First-principles data

r²SCAN+D3(BJ)-ATM run on SrMgO2 (P3121) finished: volume of the unit cell = 181.9 Å³, number of atoms in the cell = 12, volume per atom = 15.16 Å³
AM05 run on Pb₂CuO₂ClBr (I4mm) finished: volume of the unit cell = 269.9 Å³, number of formula units Z = 2
r2SCAN meta-GGA run on Mg₃ZrCu₄ (R3̄m) finished: volume of the unit cell (hexagonal axes, 24 atoms) = 378.0 Å³
PET-OMAD-S (machine-learned potential) run on SrYAuSe₂S (Pm) finished: volume of the unit cell = 293.8 Å³, number of formula units Z = 2, volume per atom = 24.49 Å³
PET-MAD-S 1.6 (machine-learned potential) run on Ag₃As (Pmm2) finished: volume of the unit cell = 70.86 Å³, number of atoms in the cell = 4
PET-OMAD-S (machine-learned potential) run on MgAl₂O₄ spinel (Fd3̄m) finished: volume of the unit cell (Z = 8) = 533.7 Å³
r2SCAN meta-GGA run on Ca2Rh3Si5 (C2/c) finished: volume of the unit cell = 657.2 Å³, number of formula units Z = 4
PET-OMAD-S+D3(BJ) (machine-learned potential) run on Be₂LuN₂Cl (P6̄m2) finished: volume of the unit cell (6 atoms) = 64.24 Å³
AM05 run on MgO (Fm-3m) finished: volume of the unit cell (8 atoms) = 76.61 Å³
DFT (PBEsol) run on SiS₂ (P6₂22) finished: volume of the unit cell (Z = 3) = 234.4 Å³, volume per atom = 26.04 Å³
MACE-MPA-0 (machine-learned potential) run on Au3Cu (I4/mmm) finished: volume of the unit cell (Z = 2) = 134.0 Å³
PET-MAD-S 1.6 (machine-learned potential) run on Li₂SbNbO₆ (R3) finished: volume of the unit cell (hexagonal axes) = 311.9 Å³, number of formula units Z = 3
DFT (PBEsol) run on Sc₄SeS₂ (R3̄m) finished: volume of the unit cell (hexagonal axes, Z = 3) = 401.9 Å³
DFT (PBEsol) run on NiAl₂ (P3̄m1) finished: volume of the unit cell (3 atoms) = 40.50 Å³, volume per atom = 13.50 Å³
SevenNet-l3i5 (machine-learned potential) run on BaSrBi₂O₂Se₃ (Cm) finished: volume of the unit cell = 476.0 Å³, number of atoms in the cell = 18
DFT (PBEsol) run on Nb₃VO₈ (C222) finished: volume of the unit cell (Z = 2) = 270.7 Å³
r2SCAN meta-GGA run on Rb2Zn3Te4 (Ibam) finished: volume of the unit cell = 1205 Å³, number of formula units Z = 4, volume per atom = 33.48 Å³
r²SCAN+rVV10 run on MoTc₄ (P3̄m1) finished: volume of the unit cell = 72.50 Å³, number of formula units Z = 1
r2SCAN meta-GGA run on alpha-quartz SiO2 (P3221) finished: volume of the unit cell = 113.6 Å³, number of atoms in the cell = 9
MACE-MPA-0 (machine-learned potential) run on Ca4GeP (P4/mmm) finished: volume of the unit cell (Z = 1) = 171.6 Å³, volume per atom = 28.59 Å³
DFT-LDA run on SiSn₃O₈ (C2/m) finished: volume of the unit cell (24 atoms) = 256.5 Å³
SevenNet-l3i5 (machine-learned potential) run on MgRuO₄ (P2₁/c) finished: volume of the unit cell (12 atoms) = 132.5 Å³
r²SCAN+U run on LuFeO3 (R3c) finished: volume of the unit cell (hexagonal axes, Z = 6) = 346.8 Å³, volume per atom = 11.56 Å³
r2SCAN meta-GGA run on Sr2PtP2 (C2/m) finished: volume of the unit cell (Z = 4) = 476.0 Å³, volume per atom = 23.80 Å³
r2SCAN meta-GGA run on Nb2V5MnSiB4 (I4cm) finished: volume of the unit cell (52 atoms) = 577.7 Å³
DFT (PBEsol) run on Li₂TiO₃ (C2/c) finished: volume of the unit cell (24 atoms) = 204.8 Å³
PET-MAD-S 1.6 (machine-learned potential) run on LaPtAuCd₂ (P4/nmm) finished: volume of the unit cell (Z = 2) = 227.4 Å³
PET-MAD-S 1.6+D3(BJ) (machine-learned potential) run on Ge₃Si₃N₈ (P6̄) finished: volume of the unit cell = 156.8 Å³, number of formula units Z = 1
r²SCAN+U+rVV10 run on Cs2MoICl5 (C2) finished: volume of the unit cell (Z = 4) = 1164 Å³
PET-OMat-S (machine-learned potential) run on PbFe₂ZrO₆ (R3) finished: volume of the unit cell (hexagonal axes, 30 atoms) = 374.8 Å³
SevenNet-l3i5 (machine-learned potential) run on Si2GeO6 (C2) finished: volume of the unit cell = 245.7 Å³, number of formula units Z = 2
PET-OMAD-S (machine-learned potential) run on KTaSe₃ (Pm3̄m) finished: volume of the unit cell (5 atoms) = 128.1 Å³